First-principles data

crystal	symmetry	method	result
PbTi3O7	P21/m	GW (G₀W₀@r2SCAN)	theoretical bandgap energy 3.70 eV
tetragonal Ti2NbNi	P4/mmm	DFT (r2SCAN)	principal EFG component V_zz at the Ti site 2.16 ×10²¹ V/m²; electric field gradient asymmetry η at the titanium nucleus 0.00; magnitude of the Ti quadrupole coupling constant 12.9 MHz; highest pure quadrupole resonance frequency of titanium 2.76 MHz; principal EFG component V_zz at the Nb site 3.82 ×10²¹ V/m²; electric field gradient asymmetry η at the niobium nucleus 0.00
rhombohedral ordered Ga0.2Al0.8P0.4As0.6	R3m	PET-OMAD-S (machine-learned potential)	compression modulus 73 GPa
trigonal BaPdCr2O8	P-3	DFT (r2SCAN)	theoretical minimum direct band gap 1.70 eV